Calculated properties

formula & space group & theory & result \\
\hline
gamma-selenium dioxide & - & r²SCAN+rVV10 & single-axis rms displacement u_rms (Se, 0 K) 0.043 Å; single-axis rms displacement u_rms (O, 0 K) 0.066 Å \\
ordered TiGe1.5Si0.5 & Pmma & DFT-r2SCAN & single-axis rms displacement u_rms (Ti, 0 K) 0.040 Å; single-axis rms displacement u_rms (Ge, 0 K) 0.039 Å; single-axis rms displacement u_rms (Si, 0 K) 0.048 Å \\
Na2BSO4F3 & P-1 & DFT-r2SCAN & single-axis rms displacement u_rms (Na, 0 K) 0.071 Å; single-axis rms displacement u_rms (B, 0 K) 0.058 Å; single-axis rms displacement u_rms (S, 0 K) 0.046 Å; single-axis rms displacement u_rms (O, 0 K) 0.065 Å; single-axis rms displacement u_rms (F, 0 K) 0.069 Å \\
CaCdGe & P-62m & DFT-r2SCAN & single-axis rms displacement u_rms (Ca, 0 K) 0.052 Å; single-axis rms displacement u_rms (Cd, 0 K) 0.043 Å; single-axis rms displacement u_rms (Ge, 0 K) 0.044 Å \\
CaCuVTe3 & P21/m & r²SCAN+rVV10 & single-axis rms displacement u_rms (Ca, 0 K) 0.058 Å; single-axis rms displacement u_rms (Cu, 0 K) 0.055 Å; single-axis rms displacement u_rms (V, 0 K) 0.050 Å; single-axis rms displacement u_rms (Te, 0 K) 0.040 Å \\
La7Mo7O30 & R-3 & r²SCAN+U & single-axis rms displacement u_rms (La, 0 K) 0.035 Å; single-axis rms displacement u_rms (Mo, 0 K) 0.032 Å; single-axis rms displacement u_rms (O, 0 K) 0.059 Å \\
ZrVO4 & P2/c & r²SCAN+U & single-axis rms displacement u_rms (Zr, 0 K) 0.032 Å; single-axis rms displacement u_rms (V, 0 K) 0.036 Å; single-axis rms displacement u_rms (O, 0 K) 0.052 Å \\
α-calcium & - & DFT-r2SCAN & single-axis rms displacement u_rms (Ca, 0 K) 0.065 Å \\
Ni3Sn-type MoRh3 & - & DFT-r2SCAN & single-axis rms displacement u_rms (Mo, 0 K) 0.032 Å; single-axis rms displacement u_rms (Rh, 0 K) 0.032 Å \\
Ca2MnWO6 & P21/c & r²SCAN+U & single-axis rms displacement u_rms (Ca, 0 K) 0.049 Å; single-axis rms displacement u_rms (Mn, 0 K) 0.042 Å; single-axis rms displacement u_rms (W, 0 K) 0.027 Å; single-axis rms displacement u_rms (O, 0 K) 0.057 Å \\
YPd3S4 & Pm-3n & DFT-r2SCAN & single-axis rms displacement u_rms (Y, 0 K) 0.047 Å; single-axis rms displacement u_rms (Pd, 0 K) 0.040 Å; single-axis rms displacement u_rms (S, 0 K) 0.049 Å \\
NaNiH3 & Pm-3m & DFT-r2SCAN & single-axis rms displacement u_rms (Na, 0 K) 0.061 Å; single-axis rms displacement u_rms (Ni, 0 K) 0.040 Å; single-axis rms displacement u_rms (H, 0 K) 0.134 Å \\
LaCeN2 & R-3m & DFT-r2SCAN & single-axis rms displacement u_rms (La, 0 K) 0.033 Å; single-axis rms displacement u_rms (Ce, 0 K) 0.032 Å; single-axis rms displacement u_rms (N, 0 K) 0.067 Å \\
Hf4CN3 & Pm-3m & DFT-r2SCAN & single-axis rms displacement u_rms (Hf, 0 K) 0.027 Å; single-axis rms displacement u_rms (C, 0 K) 0.050 Å; single-axis rms displacement u_rms (N, 0 K) 0.050 Å \\
Ba2HfMoO6 & I4/mmm & r²SCAN+U & single-axis rms displacement u_rms (Ba, 0 K) 0.036 Å; single-axis rms displacement u_rms (Hf, 0 K) 0.026 Å; single-axis rms displacement u_rms (Mo, 0 K) 0.029 Å; single-axis rms displacement u_rms (O, 0 K) 0.059 Å \\
Ba2Ca2As2O & I4/mmm & r²SCAN+rVV10 & single-axis rms displacement u_rms (Ba, 0 K) 0.040 Å; single-axis rms displacement u_rms (Ca, 0 K) 0.051 Å; single-axis rms displacement u_rms (As, 0 K) 0.044 Å; single-axis rms displacement u_rms (O, 0 K) 0.061 Å \\